DFT results

At the r²SCAN level, P11Tl3 (space group Cm) shows a total spin moment of 0.00 μB per formula unit.
According to r²SCAN, Co3GaY4 (space group Pmm2) has a total magnetic moment of 0.53 μB/formula unit.
At the HSE06 level, AsCrMnRu (space group F-43m) (remark: doubtful; another spin order may be lower) shows a net magnetic moment of 1.81 μB/formula unit.
According to r²SCAN+rVV10, BiSiSe3 (space group R-3) has a magnetic moment per formula unit of 0.00 μB.